Computed values

compound & symmetry & case & functional & remark & result \\
\hline
AgAuCl4 & C2/c & Ag vacancy, in equilibrium with the phases into which the crystal would decompose & r2SCAN+rVV10 with HSE06 band edges & further charges may be stable & defect formation energy ΔH$_{D}$,q (q = 0, E$_{F}$ = E$_{V}$) 0.81 eV; defect formation energy ΔH$_{D}$,q (q = -1, E$_{F}$ = E$_{V}$) 1.67 eV \\
Y$_{3}$CuGeS$_{7}$ & P6$_{3}$, no. 173 & Mn-on-Cu substitution (MnCu), optimal growth conditions for forming the defect & r2SCAN with HSE06 band edges & further charges may be stable & defect formation energy ΔH$_{D}$,q (q = 0, E$_{F}$ = E$_{V}$) 1.70 eV; defect formation energy ΔH$_{D}$,q (q = -1, E$_{F}$ = E$_{V}$) 4.09 eV; defect formation energy ΔH$_{D}$,q (q = -2, E$_{F}$ = E$_{V}$) 6.99 eV \\